We ran r2SCAN+rVV10 on rhombohedral potassium hexachloroniobate(V) (KNbCl$_{6}$) [R-3] and found that its conventional cell volume (hexagonal axes) is 681.4 Å³, its number of atoms in the cell is 24 and its volume per atom is 28.39 Å³.